Computed values

We ran PET-OMat-S+D3(BJ) (machine-learned potential) on Bi2Se2Te in C2/m and found that its unit cell volume (Z = 2) is 301.4 Å³.